When rhombohedral CdCaBr₂ in R-3m, #166 is calculated with r²SCAN+rVV10+SOC, the calculated band gap is 1.79 eV.